Formula	Space group	System	Method	Remark	Result
RbMg2Cd2Sb3	P-4m2, No. 115	-	r2SCAN+rVV10 shifted to the HSE06 gap	-	refractive index at long wavelengths 3.26; electronic permittivity 10.6; refractive index at 589 nm 4.28; birefringence at long wavelengths 0.089; birefringence at 589 nm 0.401; onset of direct absorption at 1 per μm 1.52 eV
NdTmS3	P21/m	-	r²SCAN	4f levels left out	gap slope with pressure -37.3 meV/GPa; calculated gap slope with log volume 3.11 eV; calculated least direct gap slope with log volume 3.11 eV; hydrostatic bulk modulus 83.3 GPa
MnCoGa	I4mm, No. 107	-	HSE06	doubtful	lowest optical phonon at the zone centre (negative if imaginary) 182.2 cm⁻¹
SrTi2Pt2	I4/mmm, No. 139	-	PET-OMat-S (machine-learned potential)	-	lowest optical phonon at the zone centre (negative if imaginary) 107.8 cm⁻¹
Ge2MgS2Te	P3m1	-	PET-OMAD-S (machine-learned potential)	without LO-TO splitting	highest zone-center phonon frequency 273 cm⁻¹
VBO4	I-4, No. 82	temperature: 300	Boltzmann equation in r2SCAN+U	-	mean width of the phonons, as a share of their frequency, at 300 K by the Boltzmann equation in r2SCAN+U 8.90 %
Ba28Al11	Imm2, No. 44	-	r²SCAN	-	magnetisation 0.009 T; spin polarisation at Fermi level 66 %
SrCuPS4	I-4, No. 82	-	r2SCAN+rVV10	-	energy above hull 114 meV/atom; cohesive energy 4.06 eV/atom; density 3.07 g/cm³
Ni3VSe3S	R3m	-	r²SCAN	-	resistivity times mean free path along worst axis 63.4 ×10⁻¹⁶ Ω m²; spin polarisation of current -52 %
HfTiPd2W2	Imm2	-	r²SCAN	without LO-TO splitting	highest zone-center phonon frequency 292 cm⁻¹
Sn3S2Se2Te2	P3m1, No. 156	P3m1 ordered phase, 33% dissimilar pairs	r2SCAN-L	-	density of states within about 0.4 eV of the Fermi level 0.248 states/eV per atom
Au5AgGa2	I4/mcm	neutral Au vacancy (6-fold site), 32-atom cell	PBEsol	-	density of states within about 0.4 eV of the Fermi level 0.268 states/eV per atom